Computed values

We ran r²SCAN+rVV10 with HSE06 band edges on the MoO₂(010) (P2₁/c)/InSb(100) (F4̄3m) interface (remark: this method failed a lab check: a barrier's change between two metals on one substrate) and found that its Schottky barrier to the conduction band is 0.211 eV and its Schottky barrier to the valence band is -0.122 eV.
We ran r²SCAN+rVV10 with HSE06 band edges on the WC(101̄1) (P6̄m2)/Ag₂BaS₂(0001) (P3̄m1) interface (remark: this method failed a lab check: a barrier's change between two metals on one substrate) and found that its Schottky barrier to the conduction band is -0.103 eV and its Schottky barrier to the valence band is 2.09 eV.
We ran r²SCAN with HSE06 band edges on CuAl₂ on top of Ge(001) (remark: this method failed its lab check) and found that its Schottky barrier to the conduction band is 0.56 eV and its Schottky barrier to the valence band is 0.10 eV.
We ran r²SCAN+rVV10 with HSE06 band edges on the Zr(101̄0) (P6₃/mmc)/Cu₂HgSiSe₄(010) (Pmn2₁) interface, coincidence cell 2 (remark: this method failed a lab check: a barrier's change between two metals on one substrate) and found that its Schottky barrier to the conduction band is 0.399 eV and its Schottky barrier to the valence band is 0.641 eV.
We ran r²SCAN+rVV10 with HSE06 band edges on the TbHg(110) (Pm3̄m)/MgO(100) (Fm3̄m) interface, coincidence cell 2 (remark: this method failed a lab check: a barrier's change between two metals on one substrate; 4f levels left out) and found that its Schottky barrier to the conduction band is 1.95 eV and its Schottky barrier to the valence band is 4.75 eV.
When Sn-doped MoSi₂(001)/Si(110) interface (Sn on Si site) (1.59×10¹⁴ per cm²) is calculated with DFT-r2SCAN (remark: an idealized interface; this method failed its lab check), the n-type Schottky barrier Φ_Bn is 0.47 eV and the Φ_Bp is 0.31 eV.
When Fm-3m Th(110) on Pna21 MgSiN2(010) is calculated with r²SCAN+rVV10 with HSE06 band edges (remark: this method failed a lab check: a barrier's change between two metals on one substrate), the Schottky barrier to the conduction band is 2.49 eV and the Schottky barrier to the valence band is 3.10 eV.
When the Mo₂N(001) (I4₁/amd)/C(111) (Fd3̄m) interface is calculated with r²SCAN+rVV10 with HSE06 band edges (remark: this method failed a lab check: a barrier's change between two metals on one substrate), the Schottky barrier to the conduction band is 4.43 eV and the Schottky barrier to the valence band is 0.88 eV.
Experiment gives Mg on GaSb a Schottky barrier for electrons of 0.3 eV (300 K, n-type, highest reported value). We ran r²SCAN with HSE06 band edges on Mg on top of GaSb(001) (remark: this method failed a lab check: a barrier's change between two contacts on one III–V crystal; this method failed a lab check: a barrier's change between two nitrides or other such compounds on Si or Ge) and found that its Schottky barrier to the conduction band is 0.27 eV and its Schottky barrier to the valence band is 0.26 eV.
When the LaB₆(111) (Pm3̄m)/InSe(0001) (P6̄m2) interface is calculated with r²SCAN+rVV10 with HSE06 band edges (remark: this method failed a lab check: a barrier's change between two metals on one substrate), the Schottky barrier to the conduction band is -0.39 eV and the Schottky barrier to the valence band is 1.49 eV.
When VRh₃ on top of H-terminated diamond(110) is calculated with r²SCAN with HSE06 band edges (remark: this method failed its lab check), the Schottky barrier to the conduction band is 4.85 eV and the Schottky barrier to the valence band is 0.45 eV.
When the WC(101̄0) (P6̄m2)/GaGeTe(0001) (R3̄m) interface is calculated with r²SCAN+rVV10 with HSE06 band edges (remark: this method failed a lab check: a barrier's change between two metals on one substrate), the Schottky barrier to the conduction band is 0.954 eV and the Schottky barrier to the valence band is -0.150 eV.